BaBi<sub>2</sub>Sc<sub>2</sub>Se<sub>7</sub> in R32
functional: DFT-PBEsol
volume of the conventional unit cell (hexagonal axes): 1463 Å³
number of formula units Z: 3

In<sub>2</sub>Sn<sub>2</sub>Sr<sub>3</sub> in Immm
functional: DFT (r2SCAN)
volume of the conventional unit cell: 478.2 Å³
number of formula units Z: 2

BaCa<sub>2</sub>Cu<sub>6</sub>Zn<sub>9</sub> in P6/mmm
functional: DFT (r2SCAN)
volume of the conventional unit cell (18 atoms): 303.3 Å³

B<sub>2</sub>CoNi<sub>4</sub>Pd in Pm
functional: DFT-PBEsol
volume of the conventional unit cell: 77.07 Å³
number of atoms in the cell: 8

Rb3NaU3S8 in R-3m
functional: r2SCAN+rVV10
volume of the conventional unit cell (hexagonal axes): 1302 Å³
number of formula units Z: 3

BeCoNi<sub>4</sub> in P4/mmm
functional: DFT (r2SCAN)
volume of the conventional unit cell (Z = 1): 59.46 Å³

Hg<sub>2</sub>Mg<sub>3</sub>STe<sub>4</sub> in R3m
functional: vdW-DF3-opt2
volume of the conventional unit cell (hexagonal axes): 969.0 Å³
number of formula units Z: 3
volume per atom: 32.30 Å³

In<sub>6</sub>S<sub>3</sub>SeTe<sub>4</sub> in P1
functional: DFT (r2SCAN)
volume of the conventional unit cell: 381.4 Å³
number of formula units Z: 1

AuKS<sub>3</sub> in C2/c
functional: DFT-PBEsol
volume of the conventional unit cell: 511.0 Å³
number of formula units Z: 4

AlLi in Pmma
functional: DFT (r2SCAN)
volume of the conventional unit cell: 64.40 Å³
number of atoms in the cell: 4

LaBiRuAlO6 in R3
functional: DFT-PBEsol
volume of the conventional unit cell (hexagonal axes, Z = 3): 344.6 Å³
volume per atom: 11.49 Å³

B<sub>2</sub>CoNi in P2<sub>1</sub>/m
functional: PET-OMAD-S (machine-learned potential)
volume of the conventional unit cell: 61.63 Å³
number of atoms in the cell: 8